BiSbSe3 [Pnma] by r2SCAN+D3 → polar optical phonon (POP) emission time τem for hot electrons 17.0 fs, hot-electron cooling rate via polar phonon emission 0.577 eV/ps, me* (hot electrons) 0.453 m_0, Pekar factor 1/ε∞ − 1/ε_0 for hot-carrier cooling 0.0504